GGA-PBEsol gives 2H-silver (biaxially strained by +2% in the (112̄0) plane) a lowest ω_opt(Γ) (< 0 if imaginary) of 57.81 cm^-1.

r2SCAN+rVV10 gives Cd1 Cl8 Sn1 Sr2 (space group P2/m) a minimum Cd–Cl interatomic distance of 2.63 Å, a minimum Sn–Cl interatomic distance of 2.79 Å and a minimum Sr–Cl interatomic distance of 2.86 Å.